At the B3LYP level, Sn3TiCu8S12 (P1, No. 1) shows a unit cell volume (24 atoms) of 506.9 Å³.

According to PBEsol, Ir2LaSiGe (I212121, No. 24) has a unit cell volume (Z = 8) of 713.2 Å³ and a volume per atom of 17.83 Å³.

According to vdW-DF2, Ca3PBr2Cl (P4/mmm) has a unit cell volume of 206.7 Å³, a number of formula units Z of 1 and a volume per atom of 29.53 Å³.

At the SevenNet-l3i5+D3(BJ) (machine-learned potential) level, InScY2F12 (I-42m, No. 121) shows a unit cell volume of 616.2 Å³ and a number of atoms in the cell of 32.

At the r2SCAN level, Ti3NaTeS4 (P21/m, No. 11) shows a unit cell volume (18 atoms) of 364.9 Å³ and a volume per atom of 20.27 Å³.

At the WC level, In4AuPd (P4/mmm, No. 123) shows a unit cell volume of 137.1 Å³, a number of formula units Z of 1 and a volume per atom of 22.85 Å³.

According to PET-MAD-S 1.6 (machine-learned potential), GaV4Ge (P4/mmm, No. 123) has a unit cell volume of 81.93 Å³, a number of formula units Z of 1 and a volume per atom of 13.65 Å³.

According to r2SCAN, Cu3MgH (Pm-3m, No. 221) has a unit cell volume (Z = 1) of 54.60 Å³.

According to PBEsol, Nb2V3Ta9 (P1, No. 1) has a unit cell volume of 233.8 Å³ and a number of atoms in the cell of 14.

At the PET-OMat-S (machine-learned potential) level, AlScSb2 (P3m1, No. 156) shows a unit cell volume (Z = 1) of 132.6 Å³.

According to r²SCAN+rVV10, ReLi2Br6 (P-31m, No. 162) (remark: not the ground state) has a unit cell volume of 230.5 Å³, a number of atoms in the cell of 9 and a volume per atom of 25.61 Å³.

At the SevenNet-l3i5 (machine-learned potential) level, FeCo2Pt3 (Cm) shows a unit cell volume (12 atoms) of 162.4 Å³ and a volume per atom of 13.54 Å³.

According to PBE, barium monosilicide (Cmcm, No. 63) has a unit cell volume of 253.5 Å³ and a number of formula units Z of 4.

According to EAM (force field), WTa (Cmm2, No. 35) has a unit cell volume of 201.6 Å³ and a number of atoms in the cell of 12.

According to HSE06, RbPt2Se3 (R-3m) has a unit cell volume (hexagonal axes) of 990.7 Å³, a number of atoms in the cell of 36 and a volume per atom of 27.52 Å³.

At the r2SCAN level, Mn2La (Fd-3m, No. 227) (remark: not the ground state) shows a unit cell volume of 513.1 Å³ and a number of formula units Z of 8.

At the r2SCAN level, ordered Cd0.5Zn0.5S0.5Se0.5 (Cm, No. 8) shows a unit cell volume of 382.8 Å³, a number of atoms in the cell of 16 and a volume per atom of 23.93 Å³.

According to r2SCAN, cobalt diselenide (C2/m, No. 12) has a unit cell volume of 308.4 Å³ and a number of atoms in the cell of 18.

According to PBEsol+D4, AuNa2KO2 (I4mm, No. 107) has a unit cell volume of 214.3 Å³, a number of atoms in the cell of 12 and a volume per atom of 17.86 Å³.

According to r2SCAN, Zr3Y2O9 (P-1, No. 2) has a unit cell volume (28 atoms) of 349.4 Å³.

At the PBE+D3(BJ) level, ReSTe (R3m, No. 160) shows a unit cell volume (hexagonal axes, Z = 3) of 178.5 Å³ and a volume per atom of 19.84 Å³.

According to PBEsol, Rh4NiAg5 (P3m1) has a unit cell volume of 147.7 Å³ and a number of formula units Z of 1.

According to PBEsol, Zn3Mg2Te5 (Imm2, No. 44) has a unit cell volume of 600.4 Å³, a number of formula units Z of 2 and a volume per atom of 30.02 Å³.

According to SevenNet-l3i5 (machine-learned potential), ZrHfSiN3 (P3m1, No. 156) has a unit cell volume (Z = 1) of 63.64 Å³ and a volume per atom of 10.61 Å³.